| Crystal | Space group | System | Theory | Remark | Result |
|---|---|---|---|---|---|
| InGaZnO4 | P2/m | N on O's site next to interstitial H, an ordered alloy | PBE0 | N_O–H_i(+5) may not be converged | trap level E$_{t}$ − E$_{v}$ (5+/0) 1.06 eV |
| CrTiVSe$_{4}$ | #8 | temp. 600 K | r2SCAN | - | median free path of the heat carriers 17 nm; median heat-carrier speed 2.5 km/s; median phonon lifetime (heat-carrying modes) 6.4 ps |
| CaLaCu | #63 | - | r2SCAN | - | n(La 5d) per atom summed over filled states 2.6; occupied La 5d band centre relative to E$_{F}$ -1.53 eV; n(La 4f) per atom summed over filled states 0.1; occupied La 4f band centre relative to E$_{F}$ -1.49 eV; n(Cu 3d) per atom summed over filled states 9.7; occupied Cu 3d band centre relative to E$_{F}$ -3.28 eV |
| YRh$_{2}$Ge | #194 | - | r2SCAN | - | Y 4d partial density of states at the Fermi level per eV per Y atom 0.24; Rh 4d partial density of states at the Fermi level per eV per Rh atom 0.29; Ge 4s partial density of states at the Fermi level per eV per Ge atom 0.011; Ge 4p partial density of states at the Fermi level per eV per Ge atom 0.28 |
| Ca$_{2}$SnO$_{4}$ | #56 | - | r2SCAN | - | electric field gradient (EFG) V$_{zz}$ at calcium nuclei 2.63 ×10²¹ V/m²; asymmetry parameter η of the Ca EFG tensor 0.61; magnitude of e²qQ/h at the Ca site 2.59 MHz; frequency of the uppermost Ca NQR line 0.534 MHz; electric field gradient (EFG) V$_{zz}$ at tin nuclei -8.53 ×10²¹ V/m²; asymmetry parameter η of the Sn EFG tensor 0.49 |
| VTa5Pt2 | P-4m2 | - | MACE-MPA-0 (machine-learned potential) | - | lowest optical-branch frequency at the BZ center (negative for an imaginary mode) 75.75 cm^-1 |
| Hf2PtAs | P21/m | - | r2SCAN | - | Hf 5d partial density of states at the Fermi level per eV per Hf atom 0.56; Pt 5d partial density of states at the Fermi level per eV per Pt atom 0.17; As 4s partial density of states at the Fermi level per eV per As atom 0.011; As 4p partial density of states at the Fermi level per eV per As atom 0.077 |
| LaMnN$_{2}$ | #1 | - | r2SCAN | - | Pugh's ductility index (B/G) 2.06; longitudinal sound velocity 5.77 km/s; transverse wave speed c$_{T}$ 3.13 km/s; v$_{m}$ 3.50 km/s; T$_{D}$ 423 K; κ$_{L}$,min 1.1 W/m·K |
| MgZn$_{3}$ | #59 | - | r2SCAN | - | unscreened Drude plasma energy 7.51 eV; lowest principal unscreened plasma frequency 7.02 eV; lowest bulk plasmon energy 11.96 eV; −ε′/ε″ (633 nm) 0.63; percentage of solar radiation absorbed by an opaque slab 22 %; luminous transmittance of a 10 nm thick film 12 % |
| Co$_{2}$Pt$_{4}$CuAu | #99 | - | r2SCAN | - | net spin moment 0.66 μB/atom |
| GaN | - | interstitial F ($\mathrm{F_{i}}$) diffusion, q = -1 | RPA+ on r2SCAN's orbitals | this method missed its lab check | [0 0 1] migration barrier 2.05 eV |
| Ba$_{2}$Ga$_{3}$Al | #69 | La-for-Ba substitution (next to 4 Al and 8 Ga), 1 of 8 replaced | HSE06 | - | N(E) within ~0.4 eV of E$_{F}$ 0.481 states/eV per atom |